Simulation summary

Sc2Hf3Ir3Cu2Sn2Sb3 [R3m, No. 160] by r²SCAN => D_calc 10.44 g cm⁻³, formation energy ΔE_cp relative to the most competing phases 8 meV atom⁻¹, cohesive energy 5.56 eV per atom
UCo4B4 [P42/nmc] by r²SCAN => unscreened Drude plasma energy 1.83 eV, minimum unscreened plasma energy over polarizations 1.43 eV, first (lowest) plasmon energy 18.80 eV, fraction of incident sunlight absorbed by an opaque specimen 45 %, luminous transmittance T_lum for a 10 nm thin film 19 %, spectral extent of optical hyperbolicity 0.00 eV
Tl4AlF7 [C2/m, No. 12] by r2SCAN+rVV10 => energy separation ΔE to the next valence band 0.12 eV
Y2NiGe6 [Amm2, No. 38] by r²SCAN => number of electrons in occupied 4d states per Y atom 2.2, Y 4d-band center vs. E_F (occupied states) -2.80 eV, number of electrons in occupied 3d states per Ni atom 8.9, Ni 3d-band center vs. E_F (occupied states) -2.49 eV, number of electrons in occupied 4s states per Ge atom 1.4, Ge 4s-band center vs. E_F (occupied states) -8.73 eV
LaMgAg4In2 [R-3m, No. 166] by r²SCAN => ε_1 at 633 nm -6.8, ε″(633 nm) 13
Pd dissolved in Ag at 550 K by r²SCAN => free energy of grain boundary segregation -0.017 eV, lowest site segregation energy ΔE_seg -0.025 eV, excess volume per solute atom -3.04 Å^3
CaBe2N2 [I4/mcm, No. 140], at 600 K by r²SCAN => phonon thermal conductivity 8.2 W/m·K, phonon thermal conductivity of the isotopically pure crystal 8.2 W/m·K, phonon thermal conductivity for a grain size of 100 nm 7.6 W/m·K, lattice contribution to the thermal diffusivity 2.4 mm²/s, heat capacity at constant volume (C_v) 3.36 MJ/(m³ K), heat-capacity-weighted anharmonic phonon linewidth as a percentage of frequency 2.8
Sc2ZrRh5Ge2 [P4/mbm, No. 127] by r²SCAN => mean atoms-in-molecules (AIM) charge on Sc 1.67 e, mean atoms-in-molecules (AIM) charge on Zr 1.67 e, mean atoms-in-molecules (AIM) charge on Rh -1.01 e, mean atoms-in-molecules (AIM) charge on Ge 0.03 e
HgCdTe2 [P-4m2, No. 115], neutral Te vacancy, Te-rich by r2SCAN+rVV10 => variation of the total magnetic moment 0.0 μB
InGaSe2 [P3m1, No. 156], at 0.5 GPa by r2SCAN+D3(BJ) => softest optical mode frequency at q = 0 (negative if unstable) 20.10 1/cm
AgZnGaTe3 [Cm], N on Te's site, site 2a at 0.83 0 0.08 by HSE06 => acceptor ionization energy (0/-) 0.03 eV, E_CBM - E(0/-) 0.94 eV
La3Mg2Sb3O14 [R-3m, No. 166], 121Sb nuclear gamma resonance (NGR) spectrum by r²SCAN => isomer shift (IS) at the Sb site relative to InSb 8.04 mm/s, e²qQ for Sb 6.97 mm/s, V_zz(Sb) -15.9 ×10²¹ V/m², EFG asymmetry (Sb) 0.07